First-principles data

a film of cubic Yb(100) on cubic CaO(100) was studied in r2SCAN+rVV10 (remark: this method failed a lab check: work of separation), where its ideal work of separation (W_sep) equals 0.73 J/m2. Mg2Rh3In3 [Immm] was studied in r²SCAN, where its density of states at the Fermi energy equals 0.32 per eV per atom. Within r²SCAN, CaMg2MnSe4 [#139] is found to have a m_h* (ab plane) of 2.7 m₀ and an effective hole mass along the crystallographic c axis of 0.51 m₀. Within r²SCAN, Ti5Mn4In [#123] is found to have a minimum titanium–manganese bond distance d_min of 2.53 Å and a minimum titanium–indium bond distance d_min of 2.95 Å. FeIr3 [#47] was studied in r²SCAN, where its n(Fe 3d) per atom summed over filled states equals 6.5, its E_F-referenced center of mass of the occupied Fe 3d partial DOS equals -3.48 eV, its n(Ir 5d) per atom summed over filled states equals 7.9 and its E_F-referenced center of mass of the occupied Ir 5d partial DOS equals -3.82 eV. VNi5 [#65] was studied in PBEsol+SOC, where its density of electronic states g(E) within roughly 0.2 eV on either side of the Fermi level equals 1.080 states/eV per atom. Hf4PtGa [P4/mcc] was studied in r²SCAN, where its mean Bader charge on hafnium atoms equals 0.90 e, its mean Bader charge on platinum atoms equals -2.00 e and its mean Bader charge on gallium atoms equals -1.60 e. I41/a BaWO4(101) on Pm-3m LaAlO3(110), fit 4 was studied in r2SCAN+rVV10 with HSE06 band edges, where its valence band offset E_v(BaWO4) − E_v(LaAlO3) equals -1.91 eV and its conduction band offset E_c(BaWO4) − E_c(LaAlO3) equals -0.561 eV. Ba3BiO6 [#14] was studied in r²SCAN, where its total magnetic moment per atom equals 0.10 μB per atom. Within rVV10, FeMoS4Cl [#129] is found to have a min. optical phonon freq. at Γ (imag. as negative) of -89.74 1/cm. Within r2SCAN+U, MnAu2F8 [P21/c] is found to have a total magnetic moment per atom of 0.00 μB per atom. Within r2SCAN+rVV10 shifted to the HSE06 gap, KCaErCl6 [#163] is found to have a RI at 589 nm (polarization ⊥ c) of 1.66 and a refractive index along the c axis at 589 nm of 1.65. Holes in the valence band of rhombohedral perovskite BaCeO3 was studied in r2SCAN with spin–orbit coupling, where its maximum power factor divided by relaxation time at 300 K equals 12 ×10¹⁰ W/(m K² s), its maximum power factor divided by relaxation time at 600 K equals 33 ×10¹⁰ W/(m K² s) and its maximum power factor divided by relaxation time at 900 K equals 51 ×10¹⁰ W/(m K² s). LaScO2Se [#63] was studied in r²SCAN, where its effective electron mass in the a direction equals 0.95 m₀, its electron effective mass along the c axis equals 1.0 m₀ and its effective mass of electrons along the crystallographic b axis equals 4.3 m₀. The (100) surface of VCoSb [F-43m] was studied in r²SCAN, where its E_vac − E_F equals 3.97 eV. Within r2SCAN with spin–orbit coupling, holes in Bi2GeS4 [R-3m] (remark: The undoped crystal's own electrons and holes change the coefficient by 10 μV/K or more up to 10¹⁸ per cm³ at 600 K and up to 10¹⁹ at 900 K, and the second set's often at heavier doping and lower temperature too. Those values hang on the gap, and on giving electrons and holes the same relaxation time. r2SCAN usually makes a gap too narrow. HSE06 gives these bands a gap of 0.73 eV) is found to have a thermopower at 300 K for a doping level of 1e+18 cm⁻³ of 569 uV/K, a thermopower at 300 K for a doping level of 1e+19 cm⁻³ of 373 uV/K, a thermopower at 300 K for a doping level of 1e+20 cm⁻³ of 197 uV/K and a thermopower at 300 K for a doping level of 1e+21 cm⁻³ of 93 uV/K.